DFT results

| formula | symmetry | functional | remark | total spin moment per formula unit [μB] |
|---|---|---|---|---|
| TiRhCoTl | F-43m | DFT (r2SCAN) | another spin order may be lower | 1.11 |
| Sr2Zn2SiN4 | Pc | DFT (r2SCAN) | - | 0.00 |
| Sr6PuO8 | Fm-3m | r²SCAN+U | - | 4.00 |
| Ti2MoFe6 | P3m1 | DFT (r2SCAN) | - | 12.43 |
| Ca2ZnSb2 | Pm | DFT (r2SCAN) | - | 0.00 |
| Ba2OICl | Ima2 | r²SCAN+rVV10 | - | 0.00 |
| Cs3As4OCl6F7 | P1 | hybrid DFT (HSE06) | - | 0.00 |
| tetragonal Ba2YCu3O6 | - | DFT (r2SCAN) | - | 0.00 |
| HfAu2 | I4/mmm | r²SCAN+rVV10 | - | 0.17 |
| NbHTe2 | R3m | optB86b-vdW | - | 0.00 |
| LiTi2Pd | Fm-3m | DFT-PBE | - | 1.74 |
| LaMnAlO4 | P2_1/c | r²SCAN+U | - | 0.00 |
| cattierite (cobalt disulphide) | - | DFT (LDA) | - | 0.89 |
| NiTeSe2 | P1 | DFT (r2SCAN) | - | 0.00 |
| Rb2MnSnS4 | I-42m | PBEsol+U | - | 0.00 |
| AcAl2CrO6 | C2/c | r²SCAN+U | - | 3.0 |
| CrCoCuIn | P4/nmm | DFT (r2SCAN) | another spin order may be lower | 4.28 |
| Sr2InMoO6 | I4/mmm | r²SCAN+U | - | 0.00 |
| Th2Sn | I4/mcm | DFT (r2SCAN) | - | 0.00 |
| NiNb2O6 | P21/c | r²SCAN+U | - | 0.00 |
| V2Co2PtNi3 | I4mm | hybrid DFT (HSE06) | another spin order may be lower | 4.87 |
| Sb4Se5S | P2_1/m | r²SCAN+rVV10 | - | 0.00 |
| Ce3Ni2O6 | I4/mmm | DFT-PBEsol | doubtful; another spin order may be lower | 1.94 |
| PrGaO3 | Pnma | hybrid DFT (HSE06) | 4f moments left out | 0.00 |
| chloromagnesite (anhydrous magnesium chloride) | - | r²SCAN+rVV10 | - | 0.00 |
| (PSBr3)2(Br2) | P-1 | r²SCAN+D4 | - | 0.00 |
| HfCr2N3 | I4/mmm | DFT-PBE | another spin order may be lower | 5.60 |
| BaPdMnGa | R3m | TPSS | another spin order may be lower | 3.77 |
| Ca2OsO4 | Cmce | DFT (r2SCAN) | another spin order may be lower | 2.00 |
| NaTi2O4 | Pnma | AM05 | - | 0.95 |
| LaPtB | P2_13 | DFT (r2SCAN) | - | 0.00 |
| FeCu4ZnAl2 | P4/mmm | DFT (r2SCAN) | - | 2.82 |